Formula, Symmetry, Theory, Cohesive energy from auxiliary-field quantum Monte Carlo [eV per atom], Correlation share of E_coh [%]
ordered Ba₁.₅Sr₀.₅NF, "Cm, no. 8", AFQMC on cohesion (with the RPA's size correction), 4.31, 44